Calculated properties

Pnma PbBi₂S₄(001)/P4mm PbTiO₃(100) interface by r2SCAN+rVV10 => work per unit area to separate the interface into two free surfaces 0.93 J m⁻², shortest film–substrate distance 2.45 Å, interface dipole 0.57 eV
Fm-3m HfN(100) on Pm-3m AuZn(100) by r2SCAN+rVV10 => work per unit area to separate the interface into two free surfaces 2.43 J m⁻², shortest film–substrate distance 2.85 Å, work function of HfN minus that of AuZn -2.74 eV